Calculated properties

intermetallic W₅Mo₄ [C2/m, #12] by r2SCAN -> maximum ρλ over the transport axes 8.87 ×10⁻¹⁶ Ω m²